Calculated properties

Q: What does HSE06 give for a Ni_La center in a-O60La40 (arithmetic mean over sites) (remark: this method missed its lab check; a learned potential made the glass; often inside a band)?
A: The vertical CTL (-1 → -2) vs. VBM is 4.79 eV and the vertical transition level (-1 → -2), depth below the conduction band minimum is -0.03 eV.

Q: What does r²SCAN give for the Sr-Ga compound SrGa2 (space group P6/mmm, no. 191)?
A: The cell volume per atom is 26 A^3/atom.

Q: What does r²SCAN give for the Ca-Mg-Zn compound CaMg3Zn8 (space group R3m, no. 160)?
A: The small-sphere absorption in water over the 400–700 nm range is 8.2 μm²/μm³ and the small-sphere absorption in water over the 700–1350 nm range is 2.5 μm²/μm³.

Task: estimate the HSE06 result for alpha-Be3N2.
Answer: high-frequency dielectric constant ε_∞ 4.29, index of refraction (n) 2.07, refractive index anisotropy (Δn) 0.000, below-bandgap Fresnel reflectance 0.122 and α_el 4.17 Å³ per formula unit

Task: estimate the r²SCAN result for the Cu-Zn compound CuZn2 (space group C2/m, no. 12).
Answer: lightness (L*) 76, CIELAB red-green coordinate a* 12, b* value -9 and chroma in the CIE L*a*b* colour space 15

Task: estimate the r²SCAN result for Ti2Ni2Rh (space group P4/mbm).
Answer: absorptive part of the interband relative permittivity at 0.5 eV 92, absorptive part of the interband relative permittivity at 0.75 eV 51, absorptive part of the interband relative permittivity at 1 eV 38, absorptive part of the interband relative permittivity at 1.25 eV 31, absorptive part of the interband relative permittivity at 1.5 eV 28 and absorptive part of the interband relative permittivity at 2 eV 23

Task: estimate the HSE06 result for hafnium gallium tin nitride (Hf4GaSnN2) (space group P-6m2, no. 187) (remark: doubtful: it includes the strain energy of another functional's geometry).
Answer: formation energy per atom -1.1 eV per atom

Task: estimate the HSE06 result for Kurrol's salt (NaPO3) (space group P21/c, no. 14).
Answer: calculated min. direct gap 7.33 eV and calculated E_g (with SOC) 7.28 eV

Q: What does HSE06+BSE give for Ca5B3O9F (space group Cm) (-1.5% uniaxial strain along [010])?
A: The E_b (lowest direct exciton) is 0.854 eV and the refractive index at λ = 589 nm from the Bethe–Salpeter equation is 1.753.

Q: What does r²SCAN give for Zr4InGa (space group P4/mcc)?
A: The shear modulus is 51.4 GPa, the Young modulus is 133 GPa, the ν is 0.29, the calculated density is 7.01 g/cm^3, the bulk modulus B is 105 GPa and the elastic anisotropy index Aᵁ is 0.56.

Task: estimate the r²SCAN result for the Ti-Mo compound Ti3Mo (space group Fm-3m, no. 225).
Answer: cell volume per atom 17 A^3/atom

Task: estimate the r2SCAN + spin-orbit coupling result for Y3In3ZrSe8 (space group R-3m) (remark: The undoped crystal's own electrons and holes change the coefficient by 10 μV/K or more up to 10¹⁸ per cm³ at 300 K, up to 10¹⁹ at 600 K and up to 10¹⁹ at 900 K, and the second set's often at heavier doping and lower temperature too. Those values hang on the gap, and on giving electrons and holes the same relaxation time. r2SCAN usually makes a gap too narrow. HSE06 gives these bands a gap of 0.48 eV).
Answer: S (undoped, τ ∝ 1/DOS, 300 K) 375 μV K⁻¹, S (undoped, τ ∝ 1/DOS, 600 K) 219 μV K⁻¹ and S (undoped, τ ∝ 1/DOS, 900 K) 169 μV K⁻¹

Task: estimate the r2SCAN+rVV10, from the Fermi surface result for scandium osmium carbide (Sc15Os5C19) (space group Cm, no. 8).
Answer: mean free-carrier plasma frequency ω_pl 2.16 eV

Q: What does r2SCAN with HSE06 band edges give for an Y_i center in yttrium iridium oxide (Y3IrO6) (space group R-3, no. 148) (growth conditions giving the lowest defect formation energy)?
A: The formation energy (E_F = E_g/2) is 4.66 eV.

Q: What does MS-B86bl give for Ag3PTe2S2 (space group Pc, no. 7) (remark: doubtful: it includes the strain energy of another functional's geometry)?
A: The formation energy per atom is 0.0 eV per atom.

Task: estimate the r2SCAN+U result for KFeCr2O7(O2) (space group P21/m).
Answer: net magnetization 0.30 T